r2SCAN+rVV10 predicts that MgAu(110) (Pm-3m) on top of WSe2(0001) (P63/mmc) (remark: this method failed a lab check: work of separation) has a work of separation of 0.54 J/m². r2SCAN+rVV10 gives HfN(100) (Fm-3m) on top of HfO2(001) (P42/nmc) (remark: this method failed a lab check: work of separation) a work of separation of 1.92 J/m².